Calculated properties

We ran PBEsol on Po2S3O (space group #224) and found that its unit cell volume (Z = 2) is 258.2 Å³.
We ran PBEsol on Pd3Ag2CuSn2 (space group #25) and found that its unit cell volume (8 atoms) is 128.9 Å³.
When Li2TaNbS6 (space group R-3) is calculated with PBEsol, the conventional cell volume (hexagonal axes) is 553.0 Å³, the number of atoms in the cell is 30 and the volume per atom is 18.43 Å³.
We ran r2SCAN+rVV10 on C24H18Cl2N2PdS2 (space group #2) and found that its cell volume is 535.6 Å³ and its number of atoms in the cell is 49.
When Cs2NbI6 (space group #225) is calculated with PET-OMAD-S (machine-learned potential), the volume of the conventional unit cell (36 atoms) is 1443 Å³.
We ran r2SCAN on Mg2Ti4CN (space group #164) and found that its volume of the conventional unit cell is 120.4 Å³ and its number of formula units Z is 1.
When wurtzite SiGe (space group P63mc) is calculated with LDA, the cell volume is 83.65 Å³, the number of formula units Z is 2 and the volume per atom is 20.91 Å³.
When SiP (space group #166) is calculated with r2SCAN+D3(BJ), the unit cell volume (hexagonal axes) is 242.2 Å³ and the number of formula units Z is 6.
We ran r2SCAN on YZr4Ru5 (space group #123) and found that its volume of the conventional unit cell is 177.8 Å³ and its number of atoms in the cell is 10.
When Zr3Cr2Ga6 (space group #59) is calculated with PBEsol, the volume of the conventional unit cell is 353.1 Å³ and the number of atoms in the cell is 22.
When Cd3Bi2 (space group #224) is calculated with PBEsol, the volume of the conventional unit cell is 327.0 Å³ and the number of formula units Z is 2.
When AlSb is calculated with PBE, the cell volume is 241.1 Å³, the number of atoms in the cell is 8 and the volume per atom is 30.14 Å³.